DFT results

When Ag2KSbS4 (#23) (NM calculation) is calculated with r2SCAN, the ΔH_f is -0.49 eV per atom.

When ordered SrMgSi0.5Ge0.5 (#46) is calculated with vdW-DF-cx (remark: doubtful: it includes the strain energy of another functional's geometry), the ΔH_f is -0.53 eV per atom.

When Ti3Pd6Sn (P-1) is calculated with r2SCAN, the ΔH_f is -0.57 eV per atom.

We ran MS2 on NaK2I2Br (#71) (remark: doubtful: it includes the strain energy of another functional's geometry) and found that its ΔH_f is -1.67 eV per atom.

When Hg6STe5 (#21) is calculated with PBEsol, the ΔH_f is -0.15 eV per atom.

We ran r2SCAN on Sr5GeAs2 (#139) and found that its ΔH_f is -0.78 eV per atom.

We ran r2SCAN+rVV10 on Ga2NaGe2 (#44) and found that its ΔH_f is -0.06 eV per atom.

When CaPdSn4 (P21/m) is calculated with r2SCAN, the ΔH_f is -0.37 eV per atom.

When SnGd2O5 (#12) is calculated with r2SCAN+rVV10, the ΔH_f is -3.13 eV per atom.

We ran HSE06 on IrTa (#129) (remark: doubtful: it includes the strain energy of another functional's geometry) and found that its ΔH_f is -0.48 eV per atom.

We ran r2SCAN-L on Ga2Au3B (#25) and found that its ΔH_f is 0.28 eV per atom.

When Sn2PO4Cl (#40) is calculated with r2SCAN, the ΔH_f is -1.85 eV per atom.

We ran r2SCAN on Ba2ZnGe2 (C2/m) and found that its ΔH_f is -0.57 eV per atom.

When GdBaO2F (#74) is calculated with r2SCAN, the ΔH_f is -3.59 eV per atom.

When Co12Y2P7 (#174) is calculated with r2SCAN, the ΔH_f is -0.73 eV per atom.

We ran r2SCAN on Y3NaSiS7 (#173) and found that its ΔH_f is -1.85 eV per atom.

When TlPbTa3O10TeF2 (#19) is calculated with r2SCAN, the ΔH_f is -2.49 eV per atom.

When Zn2Mo3N (#213) is calculated with r2SCAN+D3(BJ), the ΔH_f is -0.23 eV per atom.

We ran r2SCAN+U on VMg3O4 (#65) and found that its ΔH_f is -2.81 eV per atom.

We ran r2SCAN on Au2FeSc3 (#123) and found that its ΔH_f is -0.56 eV per atom.

We ran r2SCAN on Sc2Ge2O7 (#227) and found that its ΔH_f is -2.77 eV per atom.

We ran r2SCAN on ZnAgSr (#62) and found that its ΔH_f is -0.26 eV per atom.

When SnTa3P6O24 (#146) is calculated with r2SCAN, the ΔH_f is -2.57 eV per atom.

When Zn2Li3SbO6 (#12) is calculated with r2SCAN, the ΔH_f is -1.88 eV per atom.

When Fe3Ba8N8 (#12) is calculated with r2SCAN, the ΔH_f is -0.69 eV per atom.

We ran r2SCAN+rVV10 on Re4As6S3 (#160) and found that its ΔH_f is -0.36 eV per atom.

When GaZr3 (#59) is calculated with PET-OMAD-S (machine-learned potential), the ΔH_f is -0.32 eV per atom.

We ran r2SCAN on W2Cr5 (#139) (remark: doubtful: a missing or small moment may come from starting with too little spin, or none) and found that its ΔH_f is 0.30 eV per atom.

We ran r2SCAN on LaCdSrBaTe4 (#74) (Imma ordering, 100% unlike pairs) and found that its ΔH_f is -1.52 eV per atom.

We ran TM on Pt8Ru (#139) (remark: doubtful: it includes the strain energy of another functional's geometry) and found that its ΔH_f is 0.02 eV per atom.

We ran HSE06 on Ag8Mn7ThF48 (P-1) and found that its ΔH_f is -2.09 eV per atom.

We ran r2SCAN on Pt2Ni3Mn2 (#12) and found that its ΔH_f is -0.33 eV per atom.